| formula | theory | remark | result |
|---|---|---|---|
| lead selenide (110)/gold(III) oxide (010) | r2SCAN+rVV10 | - | work of separation 1.64 J/m²; shortest distance across 1.85 Å; interface dipole -1.71 eV |
| Ba₄Sb₂O(001)/Bi₂Te₂Se(0001) | r2SCAN+rVV10 | - | work of separation 0.44 J/m²; shortest distance across 3.52 Å |
| AlB2-type yttrium disilicide (101̄1)/CaMg₂As₂(0001) | r2SCAN+rVV10 | this method failed a lab check: work of separation | work of separation 0.950 J/m² |
| Fm-3m Cu(111) on Fm-3m Tl2PtCl6(111) | r2SCAN+rVV10 | this method failed a lab check: work of separation | work of separation 1.11 J/m² |
| magnesium germanium phosphide (110)/cesium dichloroiodide (112̄0) | r2SCAN+rVV10 | - | work of separation 0.26 J/m²; shortest distance across 2.54 Å; interface dipole 0.92 eV |
| LaNi₂(111)/tantalum nitride (112̄0) (P6̄m2) | r2SCAN+rVV10 | - | work of separation 3.41 J/m²; shortest distance across 2.37 Å; contact potential -1.94 eV |
| tantalum nitride (101̄0) (P6̄m2)/monoclinic gallium oxide (100) | r2SCAN+rVV10 | this method failed a lab check: work of separation | work of separation 2.42 J/m² |
| Cmcm LaRh(010) on P63/mmc AlTi4N3(0001) | r2SCAN+rVV10 | - | work of separation 2.77 J/m²; shortest distance across 2.47 Å; contact potential -2.07 eV |
| TlErS₂(0001)/Ba₂ZnSb₂(110) | r2SCAN+rVV10 | - | work of separation 0.67 J/m²; shortest distance across 3.16 Å; interface dipole 0.48 eV |
| TiTc(100)/titanium nitride (100) | r2SCAN+rVV10 | - | work of separation 5.30 J/m²; shortest distance across 2.05 Å; contact potential 1.34 eV |
| ilmenite-type calcium stannate (101̄4)/CdZnTe₂(100) [zincblende (110)] | r2SCAN+rVV10 | - | work of separation 0.492 J/m²; shortest distance across 2.19 Å; interface dipole -0.439 eV |
| iron diphosphide (010)/zinc oxide (101̄0) | r2SCAN+rVV10 | - | work of separation 0.899 J/m²; shortest distance across 1.64 Å; interface dipole 0.716 eV |
| lanthanum dihydride (111)/Co₂AlSi₂(0001) | r2SCAN+rVV10 | - | work of separation 2.69 J/m²; shortest distance across 1.75 Å; contact potential -2.37 eV |
| molybdenum monocarbide (112̄0)/molybdenum diselenide (0001) | r2SCAN+rVV10 | this method failed a lab check: work of separation | work of separation 1.16 J/m² |
| pentatitanium trisilicide (101̄0)/yttrium oxide (110) | r2SCAN+rVV10 | this method failed a lab check: work of separation | work of separation 2.10 J/m² |
| nickel monoboride (010)/hexagonal cadmium sulfide (101̄0) | r2SCAN+rVV10 | this method failed a lab check: work of separation | work of separation 0.966 J/m² |